DFT results

Cs₂RhBr₅ (P4/mmm) by r²SCAN => unit-cell volume 302.8 Å³, number of atoms in the cell 8, volume per atom 37.85 Å³
ZrTiSi₂ (Pmc2₁) by HSE => unit-cell volume 129.0 Å³, number of formula units Z 2, volume per atom 16.13 Å³
antiperovskite Sc3InN (Pm-3m) by HISS => unit-cell volume (5 atoms) 87.61 Å³
LaGaO3 (Pm-3m) by MACE-MPA-0 (machine-learned potential) => unit-cell volume 59.86 Å³, number of formula units Z 1
ordered V₆Mo₀.₅W₀.₅ (P-1) by PET-OMat-S (machine-learned potential) => unit-cell volume (14 atoms) 193.2 Å³
Ge₂SiP₄ (R-3) by r2SCAN+rVV10 => unit-cell volume (hexagonal axes) 1537 Å³, number of formula units Z 12
ZnCdTe2 (Pmc21) by GGA-PBEsol => unit-cell volume 247.7 Å³, number of formula units Z 2
zinc-blende GaP (F-43m) by GFN1-xTB (tight binding) => unit-cell volume (8 atoms) 180.3 Å³
V₅Ga (Cmmm) by SOGGA => unit-cell volume 156.7 Å³, number of formula units Z 2
ordered SrSe₀.₂₅S₀.₇₅ (Pm-3m) by r²SCAN => unit-cell volume (8 atoms) 227.8 Å³
MnB4O5N2 (Imm2) by r²SCAN => unit-cell volume 184.8 Å³, number of formula units Z 2, volume per atom 7.700 Å³
Ca₂Pd₄Ga₃ (Cmce) by r²SCAN => unit-cell volume 645.1 Å³, number of atoms in the cell 36, volume per atom 17.92 Å³
Zn₃Hg₃Se₅Te (C2/m) by GGA-PBEsol (remark: doubtful: this method may have relaxed the cell to another structure than the given one) => unit-cell volume (Z = 2) 518.2 Å³
ordered BaGa₂Se₁.₅S₀.₅Te₂ (Pm) by GGA-PBEsol => unit-cell volume 434.8 Å³, number of atoms in the cell 14
Ga₂Al₄P₃Sb₃ (P-4m2) by PET-MAD-S 1.6+D3(BJ) (machine-learned potential) => unit-cell volume 290.5 Å³, number of atoms in the cell 12
HgGa₄As₄S (Cm) by r²SCAN => unit-cell volume 466.8 Å³, number of atoms in the cell 20